Within r2SCAN, cubic Laves phase Co$_2$Ti is found to have a net magnetic moment of 0.69 μB/atom.
tetragonal CoPdNi$_6$ (space group P4/mmm) was studied in r2SCAN, where its net magnetic moment equals 0.82 μB/atom.